Calculations on a (1 0 0) slab of Ir4 Ni1 in I4/m (film thickness 6.0 Å) with vdW-DF3-opt2 yield a workfunction of 5.21 eV. Calculations on a (1 0 0) slab of Hf1 N5 Zr5 in C2/m (film thickness 4.8 Å) with BEEF-vdW yield a workfunction of 3.25 eV.